First-principles data

[DFT (r2SCAN)] Ti4Pt4Ge3Sb (P-43m): unit cell volume (12 atoms) = 218.2 Å³, volume per atom = 18.18 Å³
[MACE-MPA-0 (machine-learned potential)] Zr4FeNiAs2 (Pm): unit cell volume (Z = 1) = 141.3 Å³
[DFT (r2SCAN)] CuMgNiY (F-43m): conventional cell volume (16 atoms) = 278.2 Å³
[hybrid DFT (HSE06)] AlBa2BiO6 (Fm-3m): cell volume = 530.6 Å³, number of formula units Z = 4